Calculated properties

With the study of adsorption in HSE06+D4 (starting from r²SCAN's structures), we obtain for the (0001) facet of rhombohedral NiO3Sn (R-3) a HSE06-D4 adsorption energy of OH of 1.386 eV.